First-principles data

* Eu2(CN2)Cl2 (space group C2/m): DFT (r2SCAN) hole mass 2° off the a-axis 10 m_e, hole effective mass along b 28 m_e
* NaCrNpO6 (space group C2/c): DFT (r2SCAN) hole effective mass along b 2.9 m_e, a-axis hole mass mh,a 4.5 m_e, effective hole mass along the crystallographic c axis 37 m_e
* InSe3 (space group P1): r²SCAN+rVV10 hole mass 11° off the a-axis 0.81 m_e, effective hole mass 17° away from the [10−1] direction 4.2 m_e, effective mass of holes at 14° to the ac-plane normal 5.9 m_e
* NiCoMnF6 (space group P42nm): r²SCAN+U effective mass of holes in the a–b plane 3.6 m_e
* NaAgHfCl6 (space group P-31c): r²SCAN+rVV10 effective mass of holes in the a–b plane 14 m_e, effective hole mass along the crystallographic c axis 17 m_e
* C4H12ORe (space group C2/c): r²SCAN+rVV10 effective hole mass along a direction tilted 8° from the normal to the a–b plane 13 m_e, hole effective mass along b 33 m_e
* Cs6Ho21S34Cl (space group C2/m): r²SCAN+rVV10 hole effective mass along b 1.5 m_e, hole effective mass perpendicular to the ab plane 2.5 m_e, a-axis hole mass mh,a 29 m_e
* Bi7Nb3O18 (space group P1): DFT (r2SCAN) a-axis hole mass mh,a 2.8 m_e, effective hole mass 25° away from the [011] direction 44 m_e
* CaIr4In2Ge4 (space group I-42m): DFT (r2SCAN) effective mass of holes in the a–b plane 0.43 m_e, effective hole mass along the crystallographic c axis 0.21 m_e
* C2HCsN8 (space group Pc): r²SCAN+rVV10 a-axis hole mass mh,a 3.9 m_e
* Li4PbPdO6 (space group C2): DFT (r2SCAN) effective mass of holes at 15° to the bc-plane normal 1.6 m_e, hole effective mass mh* at 15° from [001] 2.8 m_e, hole effective mass along b 16 m_e
* C8H2O4Br4 (space group C2/m): r²SCAN+rVV10 effective hole mass 14° away from the [10−1] direction 2.1 m_e, hole effective mass along b 5.9 m_e, effective hole mass along a direction tilted 21° from the normal to the a–b plane 7.8 m_e
* Ca2LaFe2GaO8 (space group Pm): r²SCAN+U a-axis hole mass mh,a 0.60 m_e, effective hole mass along the crystallographic c axis 18 m_e
* Cs2HgPdF6 (space group I4/mmm): DFT (r2SCAN) effective mass of holes in the a–b plane 4.4 m_e, effective hole mass along the crystallographic c axis 3.0 m_e
* LaAg3F12 (space group R-3c): DFT (r2SCAN) effective mass of holes in the a–b plane 28 m_e, effective hole mass along the crystallographic c axis 6.5 m_e
* tungsten pentachloride (WCl5) (space group C2/m): r²SCAN+U+rVV10 hole effective mass along b 12 m_e, mh* normal to the bc plane 24 m_e
* cesium tetrabromozincate (Cs2ZnBr4) (space group P21/m): r²SCAN+rVV10 hole effective mass along b 0.44 m_e, hole mass 5° off the a-axis 11 m_e, effective hole mass along a direction tilted 5° from the normal to the a–b plane 16 m_e
* Rb6HBr3F2 (space group C2/m): r²SCAN+rVV10 effective hole mass along a direction tilted 7° from the normal to the a–b plane 5.3 m_e, hole mass 7° off the a-axis 15 m_e, hole effective mass along b 16 m_e
* K2PCl5 (space group I4mm): r²SCAN+rVV10 effective mass of holes in the a–b plane 1.4 m_e
* AgCo2GaF8 (space group C2/m): r²SCAN+U hole effective mass along b 1.7 m_e, effective hole mass along the crystallographic c axis 8.2 m_e
* CsSr4(BO3)3 (space group Ama2): DFT (r2SCAN) a-axis hole mass mh,a 5.0 m_e, effective hole mass along the crystallographic c axis 9.9 m_e, hole effective mass along b 27 m_e
* C14H19N3O3 (space group P-1): r²SCAN+rVV10 effective hole mass mh parallel to [1−10] 4.1 m_e
* Sr3CeS7 (space group Imm2): r²SCAN+rVV10 hole effective mass along b 1.0 m_e, a-axis hole mass mh,a 1.5 m_e
* Ca2AgScTe4 (space group P2/m): r²SCAN+rVV10 hole effective mass along b 0.22 m_e, effective hole mass 8° away from the [101] direction 0.73 m_e, effective hole mass 7° away from the [10−1] direction 2.0 m_e
* KNaCuP (space group P21/m): DFT (r2SCAN) hole effective mass along b 0.89 m_e, effective hole mass along the crystallographic c axis 1.8 m_e, mh* normal to the bc plane 4.4 m_e
* Cd3(BO3)2 (space group Pnnm): DFT (r2SCAN) effective hole mass along the crystallographic c axis 0.81 m_e, hole effective mass along b 2.2 m_e, a-axis hole mass mh,a 3.6 m_e
* Rb2PaU2Se6 (space group C2/m): r²SCAN+rVV10 a-axis hole mass mh,a 3.5 m_e, hole effective mass along b 3.5 m_e
* C16H18N2O9 (space group P1): r²SCAN+rVV10 a-axis hole mass mh,a 1.5 m_e
* PrTeI (space group Pmmn): r²SCAN+rVV10 a-axis hole mass mh,a 0.11 m_e, hole effective mass along b 0.30 m_e
* PtOF2 (space group Pca21): r²SCAN+rVV10 a-axis hole mass mh,a 7.1 m_e, effective hole mass along the crystallographic c axis 9.8 m_e, hole effective mass along b 23 m_e
* Rb2Pd3ZrS6 (space group Fmmm): DFT (r2SCAN) a-axis hole mass mh,a 1.3 m_e, effective hole mass along the crystallographic c axis 1.8 m_e
* CaAgScF6 (space group P42nm): DFT (r2SCAN) effective mass of holes in the a–b plane 4.8 m_e